We ran r2SCAN+rVV10 on C6H4Cl2N2NiO (P2/c) and found that its Pugh's ratio B/G is 2.20, its longitudinal elastic wave velocity (vl) is 4.28 km s⁻¹, its transverse speed of sound is 2.28 km s⁻¹, its mean sound velocity vm is 2.55 km s⁻¹, its Debye temperature θD is 337 K and its κL,min is 0.97 W/mK. When V2MgS4 (Fd-3m) is calculated with DFT-PBEsol, the D(E) averaged from about 0.4 eV below to about 0.4 eV above EF is 0.763 states/eV per atom, the degree of spin polarisation around EF is 95.92 % and the largest local magnetic moment (spin contribution) is 1.833 Bohr magnetons. We ran DFT-r2SCAN on Be2Ag2RbF7 (R32) and found that its effective mass of electrons is 0.92 mₑ. When AsNi2GaO6 (R3) (on the lattice of SbNi2GaO6) is calculated with DFT-HSE06, the calculated lowest direct bandgap is 2.610 eV and the largest local magnetic moment (spin contribution) is 1.745 Bohr magnetons. We ran GW (G₀W₀@HSE06) on NiGe3P4 (I-42m) and found that its quasiparticle weight at the valence band maximum is 0.74 and its quasiparticle weight at the conduction band minimum is 0.74. We ran DFT-r2SCAN on GaZnHf (Imma) and found that its Ga 4p electron count per atom (filled states) is 2.8 and its occupied Ga 4p band center relative to the Fermi level is -3.77 eV. When K3HgF7 (Cm) is calculated with DFT-r2SCAN, the VB effective density of states at 300 K is 4e+20 cm⁻³, the energy separation to the next valence band of the same spin is 0.23 eV and the separation of the valence-band edges of the two spin channels is 0.28 eV. We ran DFT-r2SCAN on Cu3In2GaSe6 (C2) and found that its elastic shear modulus is 25.9 GPa, its elastic modulus is 68.4 GPa, its ν is 0.32, its ρ_calc is 5.65 g cm⁻³, its B is 63.8 GPa and its universal anisotropy index A^U is 0.89. When scheelite-type sodium perrhenate is calculated with HSE06, on the structure from r2SCANh, of the electrons alone, at long wavelengths, the refractive index n (HSE06) is 1.683 and the birefringence Δn calculated with HSE06 is 0.061. When Sn6PtSr2 (P-3m1) is calculated with DFT-r2SCAN, the closest Pt–Sn contact distance is 2.76 Å and the closest Sr–Sn contact distance is 3.45 Å. When substitutional nickel on the indium site in InCdAsS (R3m) is calculated with r2SCAN+rVV10 with HSE06 band edges, the (0/-) level relative to the valence band maximum is 0.44 eV and the (0/-) level's depth below the conduction band minimum is 0.48 eV. We ran DFT-r2SCAN on FePS (Pmn21) and found that its absolute value of eQV_zz/h at the sulfur nucleus is 13.2 MHz and its maximum sulfur nuclear quadrupole resonance (NQR) frequency is 6.60 MHz. We ran DFT-r2SCAN on BiSrBaO4 (I4mm) and found that its reflectance at 450 nm is 15 %, its reflectance at 550 nm is 9 %, its reflectance at 633 nm is 6 % and its reflectance at 650 nm is 6 %. When chromium nitride (CrN) (Cmcm) is calculated with DFT-r2SCAN, the effective mass of electrons is 1.10 mₑ. When ScLaBa3S6 (R-3c) is calculated with r2SCAN and r2SCAN+rVV10, the high-frequency relative permittivity is 5.41, the lattice contribution to the static dielectric constant is 9.32, the RI is 2.33, the Δn is 0.136, the reflectance in the transparent region below the gap is 0.159 and the electronic contribution to the polarizability is 42.6 Å³ per formula unit. When MoTa2Te6 (Cm) is calculated with r2SCAN+rVV10, the net magnetization is 0.0 μB/atom. We ran r2SCAN+rVV10 on Pd2SeS (Ama2) and found that its volume is 18 Å³/atom. We ran DFT-r2SCAN on GaVTaC (P-3m1) and found that its stiffness matrix element C11 is 328 GPa, its stiffness matrix element C12 is 91.2 GPa, its stiffness matrix element C13 is 154 GPa, its stiffness matrix element C33 is 300 GPa, its stiffness matrix element C44 is 149 GPa and its stiffness matrix element C14 is -9.1 GPa. We ran PBEsol on HSE06 bands + SOC on Zn2MgO3 (I-4m2) (-2% biaxial strain in the (001) plane) and found that its spherically averaged electron mobility μn (300 K) is 233.6 cm²/(V s), its mean electron mobility in the plane of strain at 300 K is 233.0 cm²/(V s) and its cross-plane electron mobility (normal to the strained plane, 300 K) is 234.8 cm²/(V s). When SrMgPd2 (R-3m) is calculated with HISS (remark: without LO-TO splitting), the ω_max(Γ) is 267 cm^-1. When Li2SO4·H2O (P2_1) is calculated with DFT-r2SCAN, the stiffness matrix element C46 is -0.8 GPa. We ran DFT-HSE06 on MoVTi2C4 (11-20) (R3m) (4.5 Å film) and found that its calculated E_gap is 0.0 eV. When PtCoAs (P4/nmm) is calculated with DFT-PBEsol (remark: without LO-TO splitting), the ω_max(Γ) is 312 cm^-1. We ran r2SCAN+rVV10 with HSE06 band edges on PbO on MoSe2 and found that its conduction band discontinuity ΔEc (positive if higher in PbO) is 1.85 eV. When the W(110) (Pm-3n)/Na(110) (Im-3m) interface is calculated with r2SCAN+rVV10, the W_sep is 1.52 J m-2, the shortest interatomic distance across the interface is 3.06 Å and the junction contact potential is 1.80 eV. When Sn2NiCdN4 (I-4) (1 + 1 superlattice) is calculated with SevenNet-l3i5 (machine-learned potential), the Hill shear modulus is 33.43 GPa, the Young's modulus E in the Hill approximation is 92.30 GPa, the frequency of the highest optical mode at Γ in the computed cell is 577.8 cm^-1, the VRH Poisson's ratio is 0.380, the isotropic aggregate VP is 5.154 km s⁻¹ and the speed of sound (shear waves, polycrystal) is 2.264 km s⁻¹. When shirokshinite (Mg2NaKSi4O10F2) is calculated with DFT-HSE06, the calculated E_gap is 7.3 eV. When TiNiY2O6 (P2_1/c) is calculated with r2SCAN+U, the closest Ti–O contact distance is 1.95 Å, the closest Ni–O contact distance is 2.06 Å and the closest Y–O contact distance is 2.23 Å. We ran DFT-r2SCAN on AlCu2Ac3O9 (P-3m1) and found that its zz component of the Cu electric-field-gradient tensor in its principal axis system is 0.23 ×10²¹ V/m², its copper electric field gradient (EFG) asymmetry parameter is 0.00, its absolute value of eQV_zz/h at the copper nucleus is 1.25 MHz, its maximum copper nuclear quadrupole resonance (NQR) frequency is 0.625 MHz, its zz component of the Al electric-field-gradient tensor in its principal axis system is 0.105 ×10²¹ V/m² and its aluminum electric field gradient (EFG) asymmetry parameter is 0.00. When Cs2NaPu3O12 (R-3m) is calculated with DFT-r2SCAN, the convex hull distance ΔE_hull is 28 meV per atom, the cohesive energy is 4.95 eV/atom, the ρ_calc is 6.15 g cm⁻³ and the SOC-corrected formation energy is -2.467 eV/atom. When ErSm3Tl4S8 (R-3m) is calculated with r2SCAN+rVV10, the effective mass of electrons is 1.10 mₑ. We ran r2SCAN+rVV10 on mercury telluride (HgTe) (Pnma) and found that its net magnetization is 0.0 μB/atom.